We ran r2SCAN on TiNbC2 (R-3m) and found that its r2SCAN-calculated adhesion work W_adh at the interface with GaN(10−10) is 0.94 J/m².